ZnSnCl6 (R-3) was studied in HSE06, where its volume of the unit cell (hexagonal axes, 24 atoms) equals 566.4 Å³ and its volume per atom equals 23.60 Å³. In4AlPBi4 (I-4m2) was studied in r2SCAN, where its volume of the unit cell equals 688.0 Å³ and its number of atoms in the cell equals 20. Rb2LiPS4 (P42/nnm) was studied in r2SCAN+rVV10, where its volume of the unit cell (Z = 2) equals 389.1 Å³. calcium diazenide (I4/mmm) was studied in RPBE, where its volume of the unit cell equals 81.69 Å³ and its number of atoms in the cell equals 6. Within OFR2, SrN6 (P21/m) is found to have a volume of the unit cell of 195.6 Å³ and a number of formula units Z of 2. Within r2SCAN, SrAuIn2Ge (I4mm) is found to have a volume of the unit cell (Z = 2) of 246.4 Å³ and a volume per atom of 24.64 Å³. Tl3Tb2ErSe6 (C2/m) was studied in r2SCAN+rVV10, where its volume of the unit cell equals 681.6 Å³ and its number of formula units Z equals 2. CdSnO2 (P4mm) was studied in LDA, where its volume of the unit cell (Z = 1) equals 63.43 Å³ and its volume per atom equals 15.86 Å³.